KNa<sub>2</sub>P (space group Fm-3m) by PET-OMat-S (machine-learned potential) -> lowest optical phonon at the zone centre (negative if imaginary) 113.3 cm⁻¹